Simulation summary

Q: What does r²SCAN shifted to the HSE06 gap give for TlBi(SO4)2 in R-3?
A: The refractive index in the long-wavelength limit is 1.82, the ε∞ is 3.31, the n(589 nm) is 1.85, the optical anisotropy Δn in the long-wavelength limit is 0.014, the 589 nm birefringence is 0.016 and the constringence is 36.

Task: estimate the r²SCAN shifted to the HSE06 gap result for orthorhombic K₂TcN₃ in Cmcm, no. 63.
Answer: refractive index in the long-wavelength limit 2.46, ε∞ 6.03, optical anisotropy Δn in the long-wavelength limit 0.311, 589 nm birefringence 1.038 and direct absorption edge (α = 1 μm⁻¹) 1.45 eV

Task: estimate the r²SCAN+rVV10 shifted to the HSE06 gap result for trigonal Ba₂TeCl₂ in P-3m1, no. 164.
Answer: refractive index in the long-wavelength limit 1.98, ε∞ 3.93, n(589 nm) 2.06, optical anisotropy Δn in the long-wavelength limit 0.022, 589 nm birefringence 0.030 and constringence 17

Q: What does r²SCAN+rVV10 shifted to the HSE06 gap give for K3La2CeS6 in C2/m?
A: The refractive index in the long-wavelength limit is 1.99, the ε∞ is 3.96, the n(589 nm) is 2.04, the optical anisotropy Δn in the long-wavelength limit is 0.097, the 589 nm birefringence is 0.111 and the constringence is 26.

Q: What does r²SCAN shifted to the HSE06 gap give for trigonal Tl₂PdF₆ in P-3m1, no. 164?
A: The refractive index in the long-wavelength limit is 2.03, the ε∞ is 4.13, the n(589 nm) is 2.16, the optical anisotropy Δn in the long-wavelength limit is 0.044, the 589 nm birefringence is 0.100 and the constringence is 8.0.

Task: estimate the r²SCAN+U shifted to the HSE06 gap result for BaCaCoO4 in P21/m.
Answer: refractive index in the long-wavelength limit 1.97, ε∞ 3.89, n(589 nm) 2.06, optical anisotropy Δn in the long-wavelength limit 0.097, 589 nm birefringence 0.114 and constringence 14

Task: estimate the r²SCAN+rVV10 shifted to the HSE06 gap result for rhombohedral Li₂TcBr₆ in R-3, no. 148.
Answer: refractive index in the long-wavelength limit 2.17, ε∞ 4.69, n(589 nm) 2.34, optical anisotropy Δn in the long-wavelength limit 0.023, 589 nm birefringence 0.027 and constringence 6.6

Task: estimate the r²SCAN shifted to the HSE06 gap result for G-La2Si2O7 in P21/c.
Answer: refractive index in the long-wavelength limit 1.74, ε∞ 3.04, n(589 nm) 1.76, optical anisotropy Δn in the long-wavelength limit 0.005, 589 nm birefringence 0.005 and constringence 59
Experiment gives La2Si2O7 (phase not stated) a refractive index of 1.762 (at 589 nm, greatest principal value).

Task: estimate the r²SCAN shifted to the HSE06 gap result for Na3Bi2PuS6 in C2/m.
Answer: refractive index in the long-wavelength limit 2.41, ε∞ 5.82, n(589 nm) 2.52, optical anisotropy Δn in the long-wavelength limit 0.165, 589 nm birefringence 0.195 and constringence 18

Q: What does r²SCAN shifted to the HSE06 gap give for tetragonal Zr₂Pt₂InSb in I-42d, no. 122?
A: The refractive index in the long-wavelength limit is 3.98, the ε∞ is 15.9, the n(589 nm) is 5.38, the optical anisotropy Δn in the long-wavelength limit is 0.009, the 589 nm birefringence is 0.235 and the direct absorption edge (α = 1 μm⁻¹) is 1.48 eV.

Q: What does r²SCAN+U shifted to the HSE06 gap give for cubic iron iodine boracite?
A: The refractive index in the long-wavelength limit is 1.86, the ε∞ is 3.45, the n(589 nm) is 1.89, the constringence is 40, the direct absorption edge (α = 1 μm⁻¹) is 3.95 eV and the calculated optical absorption onset relative to Eg is 0.02 eV.

Q: What does r²SCAN+U shifted to the HSE06 gap give for monoclinic Sr₃Hf₂VO₉ in C2/m, no. 12?
A: The refractive index in the long-wavelength limit is 2.03, the ε∞ is 4.11, the n(589 nm) is 2.07, the optical anisotropy Δn in the long-wavelength limit is 0.073, the 589 nm birefringence is 0.088 and the direct absorption edge (α = 1 μm⁻¹) is 4.27 eV.

Task: estimate the r²SCAN+rVV10 shifted to the HSE06 gap result for Cs3Rb2InCl6 in C2/m.
Answer: refractive index in the long-wavelength limit 1.67, ε∞ 2.78, n(589 nm) 1.70, optical anisotropy Δn in the long-wavelength limit 0.003, 589 nm birefringence 0.002 and constringence 27

Task: estimate the r²SCAN+rVV10 shifted to the HSE06 gap result for triclinic C₂₈H₂₈CuN₂O₈ in P-1, no. 2.
Answer: refractive index in the long-wavelength limit 1.72, ε∞ 2.97, n(589 nm) 1.76, optical anisotropy Δn in the long-wavelength limit 0.215, 589 nm birefringence 0.236 and constringence 26

Q: What does r²SCAN shifted to the HSE06 gap give for monoclinic GaSi₃C₃N in Pm, no. 6?
A: The refractive index in the long-wavelength limit is 2.43, the ε∞ is 5.91, the n(589 nm) is 2.50, the optical anisotropy Δn in the long-wavelength limit is 0.052, the 589 nm birefringence is 0.058 and the constringence is 31.

Q: What does r²SCAN shifted to the HSE06 gap give for rhombohedral Cu₃Mg₂SbO₆ in R-3c, no. 167?
A: The refractive index in the long-wavelength limit is 2.09, the ε∞ is 4.38, the n(589 nm) is 2.19, the optical anisotropy Δn in the long-wavelength limit is 0.190, the 589 nm birefringence is 0.250 and the direct absorption edge (α = 1 μm⁻¹) is 3.50 eV.